First-principles data

When Ca4LaN3 (R-3m) is calculated with PBEsol, harmonic, at constant volume, the harmonic heat capacity at 298 K by PBEsol is 179.2 J/(mol K). When NaLiTe (P4/nmm) is calculated with a learned potential, quasi-harmonic to first order, at constant pressure, on a structure that the potential relaxed and DFT didn't, the heat capacity at constant pressure at 300 K by a learned potential is 72.9 J/(mol K). We ran PBEsol, quasi-harmonic to first order, at constant pressure on Sm3SnC (Pm-3m) and found that its heat capacity at constant pressure at 300 K by PBEsol is 118.5 J/(mol K). When KScO2 (R-3m) is calculated with GGA-PBEsol, the lowest optical phonon at the zone centre (negative if imaginary) is 126.7 cm⁻¹, the mean linear thermal expansion coefficient at 300 K is 12.65 10⁻⁶/K, the thermal expansion coefficient across the c axis at 300 K is 11.38 10⁻⁶/K, the thermal expansion coefficient along the c axis at 300 K is 15.20 10⁻⁶/K, the mean Grüneisen parameter at 300 K is 1.588 and the heat capacity at constant pressure at 300 K is 84.24 J/(mol K).